First-principles data

With DFT (PBEsol), we obtain for AlB2-type LuB2 (space group P6/mmm) a resistivity–mean free path product in the basal plane of 9.442 10⁻¹⁶ Ω m² and a ρλ product along [001] of 11.47 10⁻¹⁶ Ω m².

Calculations on hexagonal ZnPt (space group No. 187) (at the lattice parameters of LiPt) with DFT (PBEsol) yield a resistivity–mean free path product in the basal plane of 7.146 10⁻¹⁶ Ω m² and a ρλ product along [001] of 6.477 10⁻¹⁶ Ω m².

With DFT (r2SCAN), we obtain for B2 RuAl (space group Pm-3m) (-2.25% biaxial strain in the (111) plane, other dimensions held) a resistivity–mean free path product in the basal plane of 5.299 10⁻¹⁶ Ω m², a ρλ product along [001] of 5.540 10⁻¹⁶ Ω m², a strain-induced change in total energy of 23.82 meV per atom and an average in-plane stress (tensile positive) of -13.51 GPa.

With DFT (r2SCAN), we obtain for hexagonal close-packed Ti (-1.2% isotropic strain within the (0001) plane) a resistivity–mean free path product in the basal plane of 13.69 10⁻¹⁶ Ω m², a ρλ product along [001] of 10.22 10⁻¹⁶ Ω m², a strain-induced change in total energy of 3.284 meV per atom and an average in-plane stress (tensile positive) of -2.674 GPa.